Computed values

Formula; Space group; System; Theory; Remark; Result
Ge3Si; P-4m2, No. 115; under uniaxial strain of -1.5% in the [001] direction; Tersoff (force field); -; "strain-induced change in total energy 1.727 meV per atom; uniaxial tensile stress (negative in compression) -1.671 GPa"
In2ZnN; Cmcm, No. 63; under uniaxial strain of +1.5% in the [100] direction; MACE-MPA-0 (machine-learned potential); -; "strain-induced change in total energy 0.506 meV per atom; uniaxial tensile stress (negative in compression) 0.596 GPa"
Cs4Cu3Ag; Pmm2, No. 25; biaxially strained by +1% in the (001) plane; PET-OMat-S (machine-learned potential); -; "strain-induced change in total energy 0.409 meV per atom; ⟨σ_∥⟩ (tension positive) 0.147 GPa"
C; Fd-3m, No. 227; under uniaxial strain of -1% in the [110] direction; GFN1-xTB (tight binding); -; "strain-induced change in total energy 2.118 meV per atom; uniaxial tensile stress (negative in compression) -12.27 GPa"
In5GaS8; I-4; +1% uniaxial strain along [110]; PET-OMAD-S (machine-learned potential); -; "strain-induced change in total energy 0.433 meV per atom; uniaxial tensile stress (negative in compression) 0.607 GPa"
double perovskite Ba2ZnWO6; -; biaxially strained by +3.6% in the (110) plane; PBEsol; -; "strain-induced change in total energy 25.32 meV per atom; ⟨σ_∥⟩ (tension positive) 8.079 GPa"
InGa2; I4/mmm; +3% uniaxial strain along [100], other dimensions held; HSEsol; doubtful: differences from other cells or methods may come from unequal k-meshes, smearings or other settings; "strain-induced change in total energy 3.378 meV per atom; uniaxial tensile stress (negative in compression) 1.045 GPa"
InAl3Ga3P4Sb3; Cm; -3% biaxial strain in the (001) plane; PBEsol; -; "strain-induced change in total energy 16.89 meV per atom; ⟨σ_∥⟩ (tension positive) -3.819 GPa"
MnCoPtAl; F-43m, No. 216; biaxially strained by -1% in the (110) plane; SevenNet-l3i5 (machine-learned potential); -; "strain-induced change in total energy 1.811 meV per atom; ⟨σ_∥⟩ (tension positive) -2.202 GPa"
Y3PbC; Pm-3m, No. 221; +1.6% biaxial strain in (110), no Poisson relaxation; PET-MAD-S 1.6 (machine-learned potential); -; "strain-induced change in total energy 7.268 meV per atom; ⟨σ_∥⟩ (tension positive) 2.997 GPa"
Ca2V2O7; P-1; +1.5% uniaxial strain along [010]; PET-OMat-S (machine-learned potential); -; "strain-induced change in total energy 1.068 meV per atom; uniaxial tensile stress (negative in compression) 1.651 GPa"